First-principles data

Formula; Space group; Case; Theory; Result
CoRuF6(01-12) surface; R-3, no. 148; half a layer of F termination above 2 F, CoRu, 2 F, 2 F and 2 F; r2SCAN+U; "offset of occupied surface levels above the VB edge 0.25 eV; mean in-plane tensile surface stress 0.5 N/m"
La4Al2O9(011) surface; P2_1/c, no. 14; O termination above O and 2 Al; r²SCAN; "offset of occupied surface levels above the VB edge 0.79 eV; E_CBM − ESS (lowest unoccupied surface state) 0.69 eV; mean in-plane tensile surface stress 0.8 N/m"
La3CoInS7(10-10) surface; P6_3, no. 173; half a layer of Co termination above S; r²SCAN; "offset of occupied surface levels above the VB edge 0.37 eV; mean in-plane tensile surface stress -0.3 N/m"
rhombohedral NaAsF6(01-12) surface; R-3, no. 148; F termination above 2 F; r²SCAN; "offset of occupied surface levels above the VB edge 0.16 eV; mean in-plane tensile surface stress 0.1 N/m"